r²SCAN-L gives 1T-ZrSe2 (space group P-3m1) a formation energy of -1.51 eV/atom.

DFT (PBEsol) gives trigonal CoFe3Si4 (space group P3, No. 143) a formation energy of -0.64 eV/atom.

MACE-MPA-0 (machine-learned potential) gives orthorhombic ZnAsP (space group I2_12_12_1, No. 24) a formation energy of -0.05 eV/atom.

HSE06 hybrid DFT gives InAl2Sn (space group Fm-3m) a formation energy of 0.25 eV/atom.

DFT (PBEsol) predicts that rhombohedral RhV3Hf2 (space group R-3m, No. 166) has a formation energy of -0.35 eV/atom.

r²SCAN+rVV10 predicts that BaAg2ZrS4 (space group I222) has a formation energy of -1.32 eV/atom.

r2SCAN meta-GGA predicts that monoclinic AgPtW (space group P2/m, No. 10) has a formation energy of -0.01 eV/atom.

optB88-vdW gives trigonal TaZrTiSe6 (space group P3m1, No. 156) (remark: doubtful: it includes the strain energy of another functional's geometry) a formation energy of -1.13 eV/atom.

SevenNet-l3i5 (machine-learned potential) gives Zr2MnZn (space group P4/mmm) a formation energy of -0.22 eV/atom.

r²SCAN+U gives triclinic W2AlCoO8 (space group P-1, No. 2) a formation energy of -2.26 eV/atom.

DFT (PBEsol) predicts that monoclinic Sc4SiGeS2 (space group P2/m, No. 10) has a formation energy of -1.39 eV/atom.

r2SCAN meta-GGA predicts that Ti2Nb2SiC3 (space group P63/mmc) has a formation energy of -0.81 eV/atom.

r²SCAN+rVV10 gives triclinic Bi2B3Br3 (space group P1, No. 1) a formation energy of -0.38 eV/atom.

HSE06 hybrid DFT gives tetragonal Zn2CdMg2S5 (space group I-4m2, No. 119) a formation energy of -1.16 eV/atom.

r²SCAN+U+rVV10 predicts that orthorhombic NH4NiPO4·H2O (space group Pmn2_1, No. 31) has a formation energy of -1.33 eV/atom.

r2SCAN meta-GGA gives orthorhombic PdAgO2 (space group Pmmm, No. 47) a formation energy of -0.40 eV/atom.